crystal; symmetry; method; energy above hull [meV/atom]; cohesive energy [eV/atom]; states at Fermi level [per eV per atom]; unenhanced Sommerfeld coefficient [mJ/(mol K²)]; density [g/cm³]; formation energy with spin-orbit coupling [eV/atom]
Sr2Au3InSn4; P-4m2; DFT-r2SCAN; 12; 3.48; 0.23; 5.5; 8.73; -0.556